First-principles data

r²SCAN run on Rb2KIrF6 (space group #12) finished: r2SCAN Eg w/o SOC = 3.13 eV